DFT results

When Cr2TiO5 [Cmcm] is calculated with the RPA on the spins' coupling (on r2SCAN+U's orbitals) (remark: too small to rank the orders), the E_AFM − EFM (RPA) is 4 meV per magnetic atom.